Calculations on Cs2UI2Cl4 in I4/mmm with r2SCAN+U shifted to the HSE06 gap yield an ordinary index n_o at 589 nm (E ⊥ c) of 1.77 and a refractive index along the c axis at 589 nm of 1.83.
Calculations on InGeS3 in C2/m, monoclinic ((001) plane strained biaxially by -2%) with optB86b-vdW yield a calculated minimum direct band gap of 1.216 eV.